DFT (r2SCAN) run on Sc3Ni2Ga3 (space group No. 189) finished: average volume per atom = 16.6 Å³ per atom
DFT (r2SCAN) run on MnNi15As4 (space group P4/mmm) finished: average volume per atom = 11.3 Å³ per atom
hybrid DFT (HSE06) run on TiSi3C4 (space group No. 156) finished: average volume per atom = 10.9 Å³ per atom
DFT (PBEsol) run on Ti2Nb2N3 (space group No. 139) finished: average volume per atom = 11.1 Å³ per atom
DFT (r2SCAN) run on GdV2Al20 (space group No. 227) finished: average volume per atom = 16.2 Å³ per atom
r2SCAN+rVV10 run on Ge2Bi2S2Te3 (space group R3m), +0.8% biaxial strain in the (0001) plane finished: average volume per atom = 28.5 Å³ per atom
DFT (r2SCAN) run on Sr6MnN5 (space group No. 193) finished: average volume per atom = 20.6 Å³ per atom
DFT (r2SCAN) run on Sr2Pt (space group Pnnm) finished: average volume per atom = 37.7 Å³ per atom